Formula	Symmetry	Functional	Remark	Result
ordered In0.5Al0.5P	P-4m2, #115	r2SCAN	-	vibrational entropy S_vib at T = 50 K 5.0 J/(mol K); vibrational entropy S_vib at T = 100 K 15.4 J/(mol K); vibrational entropy S_vib at T = 200 K 35.8 J/(mol K); vibrational entropy S_vib at T = 298 K 51.8 J/(mol K); vibrational entropy S_vib at T = 600 K 84.0 J/(mol K); vibrational entropy S_vib at T = 1000 K 108.8 J/(mol K)
GdCeSi2Br2	P3m1, #156	r2SCAN+rVV10	-	E_above_hull 12 meV atom⁻¹; cohesive energy (E_coh) 4.92 eV per atom; DOS at the Fermi level 0.30 per eV per atom; unenhanced Sommerfeld coefficient γ 4.20 mJ/(mol K²); mass density 5.53 g/cm3
Pa3Tl4LiSe8	R-3m, #166	r2SCAN+rVV10	-	E_above_hull 37 meV atom⁻¹; cohesive energy (E_coh) 4.49 eV per atom; DOS at the Fermi level 0.33 per eV per atom; unenhanced Sommerfeld coefficient γ 12.3 mJ/(mol K²); mass density 7.77 g/cm3; formation energy E_f calculated with spin–orbit coupling (SOC) -1.131 eV per atom
ordered Hf0.75Ti0.25GaSb	I4mm, #107	PBEsol+DMFT	-	Sommerfeld coefficient γ 6.378 mJ/(mol K²)
SnVS4	C2/m, #12	PBEsol+DMFT	-	Sommerfeld coefficient γ 17.484 mJ/(mol K²)
Sc2Mn3Ge	Ama2	r2SCAN	-	E_above_hull 66 meV atom⁻¹; cohesive energy (E_coh) 3.97 eV per atom; DOS at the Fermi level 0.64 per eV per atom; unenhanced Sommerfeld coefficient γ 9.06 mJ/(mol K²); mass density 5.40 g/cm3
TaHfInO6	P-31c, #163	r2SCAN	-	vibrational entropy S_vib at T = 50 K 14.4 J/(mol K); vibrational entropy S_vib at T = 100 K 46.8 J/(mol K); vibrational entropy S_vib at T = 200 K 117.0 J/(mol K); vibrational entropy S_vib at T = 298 K 178.2 J/(mol K); vibrational entropy S_vib at T = 600 K 312.3 J/(mol K); vibrational entropy S_vib at T = 1000 K 421.2 J/(mol K)
W3Ti	P4/mmm, #123	r2SCAN	-	Cv (T = 50 K) 23.6 J/(mol K); Cv (T = 100 K) 60.4 J/(mol K); Cv (T = 200 K) 86.4 J/(mol K); Cv (T = 298 K) 93.2 J/(mol K); Cv (T = 600 K) 98.0 J/(mol K); Cv (T = 1000 K) 99.2 J/(mol K)
Ru2Bi3ScO9	C2/m, #12	PBEsol+DMFT	-	Sommerfeld coefficient γ 52.16 mJ/(mol K²)
CoTaSi	Pnma, #62	r2SCAN, harmonic, at constant volume	-	molar heat capacity at constant volume at 298 K (harmonic, r²SCAN) 64.5 J/(mol K)
SnNbHf	I4mm, #107	PBEsol+DMFT	-	Sommerfeld coefficient γ 8.325 mJ/(mol K²)
amorphous Si55H37N8 (ρ = 1.890 g/cm³)	-	r2SCAN+rVV10	a learned potential made the glass	vibrational entropy (300 K) 1.78 k_B per atom; zero-point energy 126 meV atom⁻¹